formula; symmetry; case; theory; remark; result
alpha-Al2O3; -; germanium replacing aluminum (Ge_Al); HSE06; "some electrons of Ge_Al(-3) may be the host's own; shallow levels aren't counted"; min. stable charge state -3 e
Pb4As2S6ICl; Pmn2_1; -; r²SCAN+rVV10; -; "magnitude of e²qQ/h at the Cl site 11.7 MHz; maximum chlorine nuclear quadrupole resonance (NQR) frequency 5.89 MHz"
LiPbBiCl6; P-31c; -; r²SCAN shifted to the HSE06 gap with spin–orbit coupling; -; "n_o(589 nm) 2.23; n (E ∥ c, λ = 589 nm) 2.21"
Ag2In2Te3Se; C2; -; r²SCAN+rVV10 shifted to the HSE06 gap; -; "refractive index at 57° from [001] at a wavelength of 589 nm 3.37; refractive index n_b at 589 nm 3.41; 589 nm refractive index along an indicatrix axis inclined at 30° to a 3.46"
Y3PSe2; Immm; -; the RPA on formation and cohesion (on r²SCAN's orbitals); -; "RPA cohesive energy 5.50 eV per atom; random-phase-approximation (RPA) formation energy -2.01 eV per atom"
In4PbGe3Te4; Pm; +2.25% equibiaxial strain in (001), other strain components zero; BEEF-vdW; -; "strain energy 6.939 meV per atom; average in-plane stress (tensile positive) 1.363 GPa"
Ca3Ni2Cu2P4; P-3m1; -; r²SCAN; -; "EFG tensor eigenvalue V_zz for Ni 4.15 ×10²¹ V/m²; nickel electric field gradient (EFG) asymmetry parameter 0.00; magnitude of e²qQ/h at the Ni site 16.3 MHz; maximum nickel nuclear quadrupole resonance (NQR) frequency 8.13 MHz; EFG tensor eigenvalue V_zz for Cu 10.2 ×10²¹ V/m²; copper electric field gradient (EFG) asymmetry parameter 0.00"
amorphous 66.7ZrO2·26.7Bi2O3·6.7Nb2O5; -; -; r²SCAN+rVV10; a learned potential made the glass; mass density (ρ) 6.79 g/cm³
Er3CoSi3; C2/m; -; r²SCAN; -; "elastic constant C44 80.0 GPa; elastic constant C55 61.4 GPa; elastic constant C66 81.3 GPa; elastic constant C15 -7.4 GPa; elastic constant C25 1.4 GPa; elastic constant C35 3.0 GPa"
Ti3Rh; Immm; -; r²SCAN; -; magnetic moment 0.00 μB/atom
K3LiMn2Br9; P-3m1; -; r²SCAN+U+rVV10; -; "distance between the nearest manganese and bromine atoms 2.55 Å; distance between the nearest lithium and bromine atoms 2.64 Å; distance between the nearest potassium and bromine atoms 3.63 Å"
Mg2ZnTe3; Cc; electrons; r²SCAN with spin–orbit coupling; -; "maximum PF/τ at 300 K 15 ×10¹⁰ W/(m K² s); maximum PF/τ at 600 K 40 ×10¹⁰ W/(m K² s); maximum PF/τ at 900 K 63 ×10¹⁰ W/(m K² s)"
HgInI; F-43m; -; SevenNet-l3i5 (machine-learned potential); -; V/N 45.1 Å^3/atom
Ta2VWRe4; R-3m; -; r²SCAN; -; "calculated density 18.09 g/cm³; decomposition energy ΔE_d (compound minus competing phases) 46 meV per atom; cohesive energy (E_coh) 7.57 eV per atom; DOS(E_F) 0.49 per eV per atom"
TiCoRhGa; F-43m; -; r²SCAN; -; E_f -0.72 eV per atom
ZrNi4Zn; F-43m; -; r²SCAN; -; "median-to-maximum ratio of the plasma frequencies along the three principal axes 1; solar absorption efficiency of a flat surface 37 %; daylight transmittance at a film thickness of 10 nm 29 %; plasmonic quality factor −ε_1/ε_2 at 633 nm 0.43; reflectivity at 633 nm 63 %; reflectance difference between polarizations at 633 nm 0 points"